First-principles data

According to r²SCAN, PbCdSn2Sb4 (I-4) has a lattice parameter a of 6.817 Å, a lattice constant c of 13.08 Å, a mass per unit volume of 5.703 g/cm3, a nearest-neighbor distance averaged over all atoms of 2.879 Å, a shortest Cd nearest-neighbour distance of 2.874 Å and a d_max from Cd to its first coordination shell of 2.874 Å.
At the HSE level, AgAlS2 (R3m) shows a ΔHf of -0.80 eV/atom.
At the r²SCAN level, La2Be2O5 (C2/c) (at 600 K) shows a phonon frequency below which 50% of the heat is carried of 138 cm^-1 and a phonon frequency below which 90% of the heat is carried of 556 cm^-1.
At the r²SCAN level, FeNiRhIr (Pmm2) shows a magnetic moment of 0.00 μ_B/atom.
At the r²SCAN+rVV10 level, ZnGa2Te2Se2 (P1) shows an average Bader volume of Zn of 15.8 Å3, an average Bader volume of Ga of 16.2 Å3, an average Bader volume of Te of 38.0 Å3 and an average Bader volume of Se of 32.0 Å3.
According to r²SCAN, Li5AlO4 (Pbca) has a main component Vzz of the EFG tensor at Al of -1.33 ×10²¹ V/m², an aluminum electric field gradient (EFG) asymmetry parameter of 0.41, an Al quadrupolar coupling magnitude of 4.72 MHz and a highest zero-field quadrupole resonance frequency of the Al nuclei of 1.37 MHz.
According to r²SCAN+rVV10, C12H38B4N2O6 (P-1) has a rigidity modulus of 5.5 GPa, a tensile modulus of 14.3 GPa, a Poisson's ratio σ of 0.29, a mass per unit volume of 1.19 g/cm3, a bulk modulus of 11.1 GPa and a universal anisotropy index A^U of 0.83.
According to r²SCAN+rVV10, AgGaIBr3 (P1) has an electron effective mass m* of 0.43 m₀.
According to r²SCAN shifted to the HSE06 gap, NaScNp2O8 (Cmmm) has a long-wavelength refractive index of 2.14, a high-frequency relative permittivity of 4.57, an optical constant n at 589 nm of 2.21, a long-wavelength birefringence of 0.329, a Δn(589 nm) of 0.378 and an Abbe number (νd) of 21.
According to r²SCAN, A15 Ta3Sb has a main component Vzz of the EFG tensor at Ta of -10.5 ×10²¹ V/m², a tantalum electric field gradient (EFG) asymmetry parameter of 0.00, a Ta quadrupolar coupling magnitude of 802 MHz, a highest zero-field quadrupole resonance frequency of the Ta nuclei of 172 MHz and a main component Vzz of the EFG tensor at Sb of 0.00 ×10²¹ V/m².
According to r²SCAN+rVV10, C7H14O2Cl2 (P1) has a bandgap pressure coefficient αP of -105 meV/GPa, a theoretical V(dE_g/dV) of 1.19 eV, a theoretical logarithmic volume derivative of the minimum direct bandgap of 0.81 eV and a bulk modulus of 11.4 GPa.
At the PET-MAD-S 1.6 (machine-learned potential) level, Fr2KTl3Cl6 (Amm2) shows a ΔHf of -1.68 eV/atom.
At the r²SCAN+rVV10 with HSE06 band edges level, F_O in orthorhombic V2O5 (Pmmn) (site 4e at 0.25 0.1 0.49) shows a ZPL energy for hole capture by the 0 charge state of 2.43 eV, a reorganization energy for hole capture by the q = 0 defect of 0.31 eV, an average phonon energy for hole capture in charge state 0 of 89 meV, a lower limit on the Huang–Rhys factor for hole capture by a center of charge 0 of 3.4, a crossing-point barrier for nonradiative multiphonon hole capture by the center in charge state 0 of 3.67 eV and a photoluminescence peak energy for radiative recombination of a valence-band hole with the defect in charge state 0 of 2.12 eV.
At the r²SCAN+U level, Cr3Ti5O16 (Cm) shows a magnetic moment of 0.25 μ_B/atom.
At the r²SCAN+SOC level, Na2CuAs (Cmcm) (remark: The undoped crystal's own electrons and holes change the coefficient by 10 μV/K or more up to 10¹⁹ per cm³ at 900 K, and the second set's often at heavier doping and lower temperature too. Those values hang on the gap, and on giving electrons and holes the same relaxation time. r2SCAN usually makes a gap too narrow. HSE06 gives these bands a gap of 1.27 eV) shows a 600 K thermoelectric power (TEP) without doping of -320 μV/K and a 900 K thermoelectric power (TEP) without doping of -254 μV/K.
According to r²SCAN+rVV10, Na4Ho3YSe8 (R-3m) has a mn* parallel to the (001) plane of 0.47 m₀ and a me* along c of 0.69 m₀.
At the GGA-PBEsol level, PbMgZn2Te4 (P3m1) shows a directionally averaged hole effective mass (harmonic mean) of 0.532 m₀ and a median ħω of optical transitions of 3.749 eV.
At the r²SCAN level, Na2MgSiO4 (Pc) shows a self-trapped hole level depth of 2.20 eV and an EST(h⁺) of 0.84 eV.
At the r²SCAN shifted to the HSE06 gap level, CoS2 (Pnma) shows a long-wavelength refractive index of 4.13, a high-frequency relative permittivity of 17.1, an optical constant n at 589 nm of 4.63, a long-wavelength birefringence of 0.388, a Δn(589 nm) of 0.801 and a direct absorption edge (α = 1 μm⁻¹) of 1.22 eV. Experimentally, CoS2 (pyrite type, Pa-3) has a refractive index of 2.5 (at 496 nm).
At the r²SCAN level, Ba6IrPtAg2 (R3) shows a silver 4d occupation number per atom of 9.9 and an EF-referenced center of mass of the occupied Ag 4d partial DOS of -4.83 eV.
At the r²SCAN level, CaMgGa4 (Immm) shows a main component Vzz of the EFG tensor at Ca of -1.49 ×10²¹ V/m², a calcium electric field gradient (EFG) asymmetry parameter of 1, a Ca quadrupolar coupling magnitude of 1.47 MHz, a highest zero-field quadrupole resonance frequency of the Ca nuclei of 0.281 MHz, a main component Vzz of the EFG tensor at Mg of -1.05 ×10²¹ V/m² and a magnesium electric field gradient (EFG) asymmetry parameter of 0.91.
According to r²SCAN+rVV10, a film of YP(100) on Ag2ZnSiS4(010) (remark: this method failed a lab check: work of separation) has a work of separation per unit area of 0.65 J/m2.
According to r²SCAN, Li2AgRhF8 (Cmmm) has a closest Rh–F contact distance of 1.89 Å, a closest Li–F contact distance of 1.98 Å and a closest Ag–F contact distance of 2.03 Å.
According to GGA-PBEsol, YScIn2N4 (R3m) (-3% uniaxial strain along [0001]) has an energy difference ΔE with respect to the unstrained lattice of 10.76 meV per atom and a σ (uniaxial, tension positive) of -8.883 GPa.